DFT results

Al₄Mg₁₉Ba₆ (F4̄3m), interstitial hydrogen atom; DFT-r2SCAN; binding energy (BE) of one additional H atom: 1.01 eV; partial atomic volume of a single added H atom: -8.7 Å^3; net cell magnetic moment change ΔM for one added H atom: -0.95 Bohr magnetons
Co5Si (P-3m1), interstitial H; DFT-r2SCAN; binding energy (BE) of one additional H atom: -2.11 eV; partial atomic volume of a single added H atom: -8.9 Å^3
Ga₂Ni₅Fe (P4/mmm), interstitial hydrogen atom; DFT-r2SCAN; binding energy (BE) of one additional H atom: 0.33 eV; partial atomic volume of a single added H atom: 1.7 Å^3; net cell magnetic moment change ΔM for one added H atom: -0.74 Bohr magnetons; total moment difference M_tot(host) − M_tot(host + one H atom): 0.74 Bohr magnetons
IrHf₃ (I4̄2m), interstitial hydrogen atom; DFT-r2SCAN; binding energy (BE) of one additional H atom: 0.86 eV; partial atomic volume of a single added H atom: 2.4 Å^3; net cell magnetic moment change ΔM for one added H atom: 0.22 Bohr magnetons